Calculated properties

Zn3In2O6 [P21/m]; DFT (r2SCAN); dNN(Zn–O): 1.93 Å; dNN(In–O): 2.02 Å